Computed values

r2SCAN+U run on tetragonal Cs3NiF7 (space group P4/mbm) finished: density = 4.62 g/cm³, energy above competing phases = -2 meV/atom
r2SCAN run on hexagonal DyCuSn (space group P6_3/mmc) finished: shear modulus = 50.2 GPa, Young's modulus = 125 GPa, Poisson ratio = 0.25, density = 8.83 g/cm³, hydrostatic bulk modulus = 77.0 GPa, universal anisotropy index = 0.47
LDA run on tetragonal LaBi2O4Br (space group P4/mmm) finished: lowest optical phonon at the zone centre (negative if imaginary) = 57.21 cm⁻¹
MACE-MPA-0 (machine-learned potential) run on tetragonal WPd2Ag (space group P4/mmm) finished: elastic constant C44 = 66.67 GPa, Poisson's ratio (Hill average) = 0.326, longitudinal speed of sound in a polycrystal = 4.308 km/s, transverse speed of sound in a polycrystal = 2.188 km/s, elastic Debye temperature = 289.5 K
PBEsol run on tetragonal Co2ZrSi2 (space group I4/mmm), silicon-site lead, substituted fraction x = 1/10 finished: density of states within about 0.4 eV of the Fermi level = 0.633 states/eV per atom
r2SCAN run on rhombohedral KZn2(BO3)Cl2 (space group R32) finished: rms displacement at 298 K (O, c) = 0.192 Å, rms displacement at 298 K (O, perpendicular to c) = 0.092 Å, rms displacement at 298 K (Cl, c) = 0.146 Å, rms displacement at 298 K (Cl, perpendicular to c) = 0.198 Å
r2SCAN+rVV10 run on cubic Fr2KTlCl6 (space group Fm-3m) finished: field gradient Vzz (Fr) = 0.00 ×10²¹ V/m², field gradient Vzz (K) = 0.00 ×10²¹ V/m², field gradient Vzz (Tl) = 0.00 ×10²¹ V/m², field gradient Vzz (Cl) = 12.2 ×10²¹ V/m², field gradient's asymmetry (Cl) = 0.00, quadrupole coupling size (Cl) = 24.1 MHz
HSE06 run on hexagonal PrErH2Cl4 (space group P-6m2), interstitial praseodymium (remark: 4f levels left out) finished: transition level above valence band (+2/+1) = 3.50 eV, transition level below conduction band (+2/+1) = 1.50 eV, transition level above valence band (+1/0) = 4.38 eV, transition level below conduction band (+1/0) = 0.62 eV
r2SCAN run on Zn6S3SeTe2 (space group P1), As substituting for S (site 1 of 3), 1 in 6 (remark: doubtful) finished: substitution energy = 2.08 eV
r2SCAN run on orthorhombic V4MoCr3 (space group Pmmm) finished: field gradient Vzz (Mo) = -2.63 ×10²¹ V/m², field gradient's asymmetry (Mo) = 0.72, quadrupole coupling size (Mo) = 1.40 MHz, highest NQR line (Mo) = 0.387 MHz
r2SCAN run on Ni2SiO4 spinel, nickel-site carbon, substituted fraction x = 1/16 finished: lattice constant a = 8.069 Å, mean distance from the doped site to its 6 nearest neighbours = 2.127 Å, change in volume per atom = 0.984 %
r2SCAN, of the electrons alone, at long wavelengths run on zinc-blende ZnS (space group F-43m) finished: birefringence = 0.000, refractive index = 2.330; vs lab value: refractive index = 2.37 (sphalerite, at 589 nm, mineral); ZnS (wurtzite, P63mc): size of the birefringence = 0.004 (single crystal, at 1400 nm)
r2SCAN+rVV10 run on triclinic ScSiBi4 (space group P-1) finished: formation energy = -0.23 eV per atom
r2SCAN shifted to the HSE06 gap + spin-orbit coupling run on rhombohedral KTlPb2Br6 (space group R3) finished: calculated onset above band gap = 0.05 eV, onset of direct absorption at 10 per μm = 3.04 eV, direct absorption at 589 nm = 0.00 per μm, efficiency of an ideal solar cell 0.5 μm thick by direct absorption = 17.6 %
r2SCAN run on orthorhombic Ce2AgS4 (space group Fdd2) finished: magnetic moment = 0.14 μB per atom
r2SCAN+rVV10 run on orthorhombic Ba3SeS2 (space group Immm) finished: nearest neighbours (Ba–S) = 3.19 Å, nearest neighbours (Ba–Se) = 3.24 Å
r2SCAN + spin-orbit coupling run on monoclinic CoPtGe (space group P2_1/m) finished: spin magnetisation = 0.40 T
r2SCAN+rVV10 run on orthorhombic Rb2LiCaBr5 (space group Cmc2_1) finished: hole mass (along a) = 1.7 m_e, hole mass (along c) = 12 m_e
r2SCAN+rVV10 run on orthorhombic La6SnP4(010) slab (space group Cmcm), outermost layer 2 La, subsurface LaSn finished: surface energy = 1.43 J/m²
r2SCAN run on V2GaC MAX phase, dilute carbon-site oxygen finished: heat of solution at saturation = 0.97 eV, change of volume = -0.9 Å³ per solute atom
r2SCAN+rVV10 run on triclinic C10H16Cl4N6Pd (space group P-1) finished: electron effective mass = 1.80 electron masses
r2SCAN+rVV10 run on gibbsite Al(OH)3 (space group P2_1/c) finished: isochoric specific heat at 298 K = 1.09 J/(g K)
MACE-MPA-0 (machine-learned potential) run on tetragonal La2VAlO6 (space group P4/mmm) (remark: without LO-TO splitting) finished: highest zone-center phonon = 684 cm⁻¹
r2SCAN run on orthorhombic ScCoSi3 (space group Cmmm) finished: shear modulus = 79.5 GPa, Young's modulus = 200 GPa, Poisson ratio = 0.26, density = 4.15 g/cm³, hydrostatic bulk modulus = 136 GPa, universal anisotropy index = 0.22